Calculations on β-MgMoO4 with NEVPT2 yield an energy of Ni²⁺'s ³T2 band of 0.953 eV, an energy of Ni²⁺'s ³T1(F) band of 1.62 eV and an energy of Ni²⁺'s ³T1(P) band of 3.26 eV.